hybrid DFT (HSE06) gives ScPdNiIn (F-43m) a volume of the unit cell of 262.9 Å³ and a number of formula units Z of 4.
r2SCAN+U+rVV10 predicts that VTl2Br4Cl2 (C2/m, no. 12) has a volume of the unit cell (18 atoms) of 498.4 Å³ and a volume per atom of 27.69 Å³.
SCAN+rVV10 predicts that WZ indium(III) arsenide has a volume of the unit cell of 112.3 Å³, a number of formula units Z of 2 and a volume per atom of 28.07 Å³.
DFT (r2SCAN) predicts that Ga6Mn2Sc3 (Pnma, no. 62) has a volume of the unit cell of 738.3 Å³, a number of formula units Z of 4 and a volume per atom of 16.78 Å³.
DFT (r2SCAN) gives Li3AlGa2O6 (P-31m) a volume of the unit cell of 105.0 Å³ and a number of formula units Z of 1.
SCAN0 predicts that BiAlCsH (P3m1, no. 156) has a volume of the unit cell of 118.8 Å³ and a number of formula units Z of 1.
DFT (r2SCAN) gives N-phase sodium niobium oxide a volume of the unit cell (hexagonal axes) of 359.1 Å³ and a number of atoms in the cell of 30.
hybrid DFT (HSE06) predicts that Hf2GaN (P63/mmc) has a volume of the unit cell (8 atoms) of 123.6 Å³.
DFT (LDA) predicts that Mg3HgTeSe3 (Amm2, no. 38) has a volume of the unit cell of 438.0 Å³, a number of formula units Z of 2 and a volume per atom of 27.37 Å³.
DFT (r2SCAN) gives Al3Ni2Th (P6/mmm, no. 191) a volume of the unit cell of 98.22 Å³ and a number of atoms in the cell of 6.
DFT-PBE gives PbCo3C (Pm-3m, no. 221) a volume of the unit cell (5 atoms) of 59.35 Å³.
DFT (r2SCAN) predicts that Al3Nb4C6 (P63/mmc, no. 194) has a volume of the unit cell (26 atoms) of 291.2 Å³ and a volume per atom of 11.20 Å³.
DFT (r2SCAN) gives Be3WN4 (Pmn21) a volume of the unit cell (Z = 2) of 142.4 Å³.
hybrid DFT (HSE06) gives SnPdTi6 (P3, no. 143) a volume of the unit cell of 405.2 Å³, a number of atoms in the cell of 24 and a volume per atom of 16.88 Å³.
r2SCAN+U predicts that Mn4CaO5 (I-4, no. 82) has a volume of the unit cell (20 atoms) of 279.0 Å³.
DFT-PBE predicts that Pb2TiSnO6 (Pmm2) has a volume of the unit cell of 138.4 Å³ and a number of formula units Z of 1.
MACE-MPA-0 (machine-learned potential) gives W2VGe6 (C2/m, no. 12) a volume of the unit cell of 274.5 Å³ and a number of atoms in the cell of 18.
PBE+D3(BJ) predicts that ordered Al0.5Ga0.5P (P-4m2, no. 115) has a volume of the unit cell (4 atoms) of 81.99 Å³.
PET-OMAD-S (machine-learned potential) gives ScCu4Cd (F-43m) a volume of the unit cell of 335.4 Å³, a number of atoms in the cell of 24 and a volume per atom of 13.98 Å³.
CHGNet 0.3.0 (machine-learned potential) gives ordered W0.75Mo0.25 (P4/mmm, no. 123) a volume of the unit cell (4 atoms) of 64.53 Å³.
SevenNet-l3i5 (machine-learned potential) gives ThCo2Sn2 (P4/nmm) a volume of the unit cell (10 atoms) of 198.1 Å³.
DFT-PBEsol gives NiPtGeSi (Pmc21, no. 26) a volume of the unit cell of 112.2 Å³, a number of formula units Z of 2 and a volume per atom of 14.03 Å³.
GFN1-xTB (tight binding) gives Ga5InAs6 (Cm, no. 8) a volume of the unit cell (Z = 2) of 580.5 Å³.
DFT (r2SCAN) gives Cu3VY2 (R-3m, no. 166) a volume of the unit cell (hexagonal axes, Z = 3) of 322.8 Å³ and a volume per atom of 17.93 Å³.
r2SCAN+rVV10 gives CuInO5As (P-1, no. 2) a volume of the unit cell of 387.5 Å³ and a number of formula units Z of 4.
DFT (r2SCAN) gives Co2BiO6 (P42/mnm, no. 136) a volume of the unit cell (Z = 2) of 187.4 Å³ and a volume per atom of 10.41 Å³.
PET-OMAD-S (machine-learned potential) gives PtGe2 (platinum digermanide) (I4/mmm, no. 139) a volume of the unit cell of 100.1 Å³ and a number of atoms in the cell of 6.
SCAN predicts that CsRbK2BeAs2 (R3m) has a volume of the unit cell (hexagonal axes) of 793.5 Å³ and a number of atoms in the cell of 21.
HSEsol predicts that chalcopyrite ZnGeP2 (I-42d) has a volume of the unit cell of 313.4 Å³ and a number of atoms in the cell of 16.
OFR2 gives BaCaO2 (P4/mmm) a volume of the unit cell of 70.45 Å³ and a number of formula units Z of 1.
DFT (r2SCAN) gives IrRuHfSc (Imm2, no. 44) a volume of the unit cell (Z = 2) of 133.9 Å³.
DFT (r2SCAN) gives Zr4N3O (Cmmm, no. 65) a volume of the unit cell (16 atoms) of 193.7 Å³.